Simulation summary

compound	symmetry	functional	result
C4H18N2O9P2Zn	P-1, triclinic	r2SCAN+rVV10	nearest-neighbour H–O distance 0.98 Å; nearest-neighbour N–H distance 1.04 Å; nearest-neighbour H–C distance 1.09 Å; nearest-neighbour P–O distance 1.52 Å; nearest-neighbour Zn–O distance 1.92 Å
C12H24Br2FeN24O6	P-1, triclinic	r2SCAN+rVV10	nearest-neighbour O–H distance 0.98 Å; nearest-neighbour C–H distance 1.08 Å; shortest N–N bond length 1.25 Å; nearest-neighbour C–N distance 1.30 Å; nearest-neighbour Fe–N distance 1.94 Å; nearest-neighbour H–Br distance 2.26 Å
Cs3NbF7	Cm	r²SCAN	nearest-neighbour Nb–F distance 2.04 Å; nearest-neighbour Cs–F distance 2.89 Å
nickel aluminum fluoride NiAlF5	Immm, orthorhombic	r2SCAN+U	nearest-neighbour Al–F distance 1.75 Å; nearest-neighbour Ni–F distance 1.92 Å
SrFeSn3	I4mm	r²SCAN	nearest-neighbour Fe–Sn distance 2.52 Å; nearest-neighbour Sr–Sn distance 3.49 Å
ZrCuNaSe2S	Cmcm, orthorhombic	r²SCAN	nearest-neighbour Cu–S distance 2.32 Å; nearest-neighbour Cu–Se distance 2.40 Å; nearest-neighbour Zr–S distance 2.65 Å; nearest-neighbour Na–S distance 2.96 Å
FeGeF4	C2/c	r2SCAN+U+rVV10	nearest-neighbour Fe–F distance 1.94 Å; nearest-neighbour Ge–F distance 1.95 Å
intermetallic Y6Rh2Bi	Immm, orthorhombic	r²SCAN	nearest-neighbour Y–Rh distance 2.71 Å; nearest-neighbour Y–Bi distance 3.16 Å
PdY8Te4Se3	R-3m, rhombohedral	r2SCAN+rVV10	nearest-neighbour Y–Pd distance 2.78 Å; nearest-neighbour Y–Se distance 2.88 Å; nearest-neighbour Y–Te distance 3.08 Å
intermetallic MgZrIrIn	F-43m, cubic	r²SCAN	nearest-neighbour Mg–In distance 2.86 Å; nearest-neighbour Mg–Zr distance 2.86 Å; nearest-neighbour Zr–Ir distance 2.86 Å
francium technetium oxide FrTcO4	I4_1/amd, tetragonal	r²SCAN	nearest-neighbour Tc–O distance 1.71 Å; nearest-neighbour Fr–O distance 3.20 Å
intermetallic PdAuGa4	P4/mmm, tetragonal	r²SCAN	nearest-neighbour Pd–Ga distance 2.56 Å; nearest-neighbour Au–Ga distance 2.64 Å
Mg2CdZn2Se5	Imm2	r2SCAN+rVV10	nearest-neighbour Zn–Se distance 2.44 Å; nearest-neighbour Mg–Se distance 2.55 Å; nearest-neighbour Cd–Se distance 2.63 Å
AuY8As3Te4	R-3m, rhombohedral	r2SCAN+rVV10	nearest-neighbour Y–As distance 2.87 Å; nearest-neighbour Y–Au distance 2.88 Å; nearest-neighbour Y–Te distance 3.12 Å
magnesium manganese tungsten oxide Mg2MnWO6	R3, rhombohedral	r2SCAN+U	nearest-neighbour W–O distance 1.88 Å; nearest-neighbour Mg–O distance 2.00 Å; nearest-neighbour Mn–O distance 2.06 Å
silver lead neptunium bromide Ag2PbNpBr8	P-1, triclinic	r2SCAN+U	nearest-neighbour Ag–Br distance 2.63 Å; nearest-neighbour Np–Br distance 2.75 Å; nearest-neighbour Pb–Br distance 2.99 Å
lanthanum magnesium rhodium oxide La2MgRhO6	P-1, triclinic	r²SCAN	nearest-neighbour Rh–O distance 1.97 Å; nearest-neighbour Mg–O distance 2.03 Å; nearest-neighbour La–O distance 2.39 Å
intermetallic Ba2PtCu6Ga	R-3m, rhombohedral	r²SCAN	nearest-neighbour Cu–Ga distance 2.35 Å; nearest-neighbour Pt–Cu distance 2.54 Å; nearest-neighbour Ba–Cu distance 3.25 Å
intermetallic FeCo5Pt12	Cmmm, orthorhombic	r²SCAN	nearest-neighbour Co–Pt distance 2.62 Å; nearest-neighbour Fe–Pt distance 2.63 Å
hafnium aluminum silicide Hf4Al11Si	Pmmm, orthorhombic	r²SCAN	nearest-neighbour Hf–Si distance 2.77 Å; nearest-neighbour Hf–Al distance 2.79 Å; shortest Al–Al bond length 2.80 Å
C7H7BrN2O	P-1	r2SCAN+rVV10	nearest-neighbour H–N distance 1.04 Å; nearest-neighbour C–H distance 1.08 Å; nearest-neighbour C–O distance 1.21 Å; nearest-neighbour C–N distance 1.35 Å; nearest-neighbour H–Br distance 2.21 Å
Y8CS3	R-3m	r2SCAN+rVV10	nearest-neighbour Y–C distance 2.50 Å; nearest-neighbour Y–S distance 2.69 Å
ruthenium zinc silicide Ru5ZnSi4	P4/mmm, tetragonal	r²SCAN	nearest-neighbour Ru–Si distance 2.42 Å; nearest-neighbour Ru–Zn distance 2.65 Å
intermetallic NbWMo14	P4/mmm, tetragonal	r²SCAN	shortest Mo–Mo bond length 2.72 Å; nearest-neighbour W–Mo distance 2.73 Å; nearest-neighbour Nb–Mo distance 2.75 Å